Calculated properties

Calculations on titanium orthosilicate in C2 with r2SCAN yield a unit-cell volume of 420.1 Å³ and a number of atoms in the cell of 24.
With rigid-ion Morse (force field), we obtain for SnGeSi2O8 in Pmmm a unit cell volume of 113.6 Å³, a number of atoms in the cell of 12 and a volume per atom of 9.470 Å³.